DFT results

- Br1 Mo1 S1 Se3 (P1̄, no. 2): r2SCAN+rVV10 energy separation between the two highest valence bands 0.25 eV
- I1 Na1 O6 Pt1 (P3̄1c, no. 163): DFT-r2SCAN energy separation between the two highest valence bands 0.00 eV
- Bi1 Cl6 K1 Na2 (R3, no. 146): r2SCAN+rVV10 energy separation between the two highest valence bands 0.54 eV
- cubic perovskite caesium calcium bromide: r2SCAN+rVV10 energy separation between the two highest valence bands 0.00 eV